Calculated properties

| formula | space group | functional | remark | result |
|---|---|---|---|---|
| Ta₂Se₅ | C2/m, #12 | r2SCAN | - | unit-cell volume 481.8 Å³; number of atoms in the cell 14 |
| Cu₂Se₃ | P3̄m1, #164 | r2SCAN+rVV10 | - | unit-cell volume (10 atoms) 200.7 Å³; volume per atom 20.07 Å³ |
| Ta₂B (ditantalum boride) | Fddd, #70 | r2SCAN | - | unit-cell volume 652.3 Å³; number of formula units Z 16 |
| MnW₂O₄ | I4₁/amd, #141 | r2SCAN+U | - | unit-cell volume 349.2 Å³; number of formula units Z 4; volume per atom 12.47 Å³ |
| MnCoF₄ | P4̄m2, #115 | PBE+U | - | unit-cell volume (Z = 1) 69.54 Å³; volume per atom 11.59 Å³ |
| TaHfMoRh | P4mm, #99 | r2SCAN | - | unit-cell volume (4 atoms) 67.62 Å³; volume per atom 16.91 Å³ |
| BaMo₂F₈ | Immm, #71 | r2SCAN+D3(BJ) | not the ground state | unit-cell volume (Z = 2) 316.9 Å³; volume per atom 14.40 Å³ |
| Hf₆ZnBi₂ | P6̄2m, #189 | SevenNet-0 (machine-learned potential) | - | unit-cell volume 200.6 Å³; number of formula units Z 1 |
| LiMnP | P4₂/mmc, #131 | HSE06+D3 | - | unit-cell volume 94.02 Å³; number of atoms in the cell 6 |
| Pr₂Cr₁₅Pb₂C₃ | R3̄m, #166 | PBE | - | unit-cell volume (hexagonal axes) 906.8 Å³; number of formula units Z 3 |
| L12 Fe3Ga | Pm-3m | r2SCAN-L | - | unit-cell volume 48.30 Å³; number of atoms in the cell 4; volume per atom 12.07 Å³ |
| MgZnO₂ | Cmmm, #65 | revTPSS | - | unit-cell volume 200.6 Å³; number of formula units Z 4; volume per atom 12.54 Å³ |
| La₃P₂I | P3̄m1, #164 | r2SCAN+rVV10 | - | unit-cell volume 179.8 Å³; number of atoms in the cell 6 |
| CrNbS₅ | P2₁/m, #11 | r2SCAN+rVV10 | - | unit-cell volume (Z = 2) 262.4 Å³ |
| Sc₄S₄Se | P1̄, #2 | PBEsol | - | unit-cell volume (9 atoms) 175.2 Å³ |
| LaCa₆ | R3̄, #148 | HSEsol | - | unit-cell volume (hexagonal axes) 878.0 Å³; number of formula units Z 3 |
| AuFeF₄ | I4/mcm, #140 | PBE+U | - | unit-cell volume (24 atoms) 300.7 Å³ |
| TiPdTe₂S₂ | P2/m, #10 | r2SCAN | - | unit-cell volume 137.8 Å³; number of formula units Z 1 |
| La2PtP2 | Pnma | r2SCAN | - | unit-cell volume 486.4 Å³; number of formula units Z 4 |
| KSn₂VCl₈ | P1̄, #2 | r2SCAN+U+rVV10 | - | unit-cell volume (12 atoms) 319.6 Å³; volume per atom 26.63 Å³ |
| Hf (hafnium) | Fm3̄m, #225 | LAK | - | unit-cell volume (4 atoms) 94.52 Å³ |
| tetragonal strontium carbide | - | r2SCAN+D3 | - | unit-cell volume (6 atoms) 112.9 Å³ |
| Mg₃ZnCd₂S₃Se₃ | Cm, #8 | PBE | - | unit-cell volume (24 atoms) 607.5 Å³ |
| SrNiAuCd | R3m, #160 | r2SCAN | - | unit-cell volume (hexagonal axes, 12 atoms) 281.3 Å³ |